Computed values

## CuAs2O6 (space group #12)
harmonic phonons (r²SCAN+U, with PBEsol+U's Born charges) results
minimum Γ-point optical phonon frequency using r2SCAN with a Hubbard U correction (imaginary modes negative): 139 cm⁻¹
r2SCAN+U wavenumber of the highest optical mode at Γ excluding the non-analytical term: 754 cm⁻¹
lowest phonon frequency at cell-doubling wave vectors (r2SCAN+U, negative if imaginary): -30 cm⁻¹
r2SCAN+U most negative phonon frequency (0 if no imaginary modes): -30 cm⁻¹
maximum phonon frequency (r2SCAN+U): 787 cm⁻¹